According to r²SCAN, Li2MgHg3 (P4/mmm) has a bare conduction-electron plasma energy E_p of 8.02 eV, a lowest bare plasma energy over all polarisations of 7.62 eV, an energy of the lowest-lying plasmon of 7.46 eV, a quasi-static Q_LSPR (−ε_1/ε_2) at 633 nm of 1.4, a solar absorptance of an opaque sample of 15 % and a luminous transmittance of a 10 nm thick film of 23 %.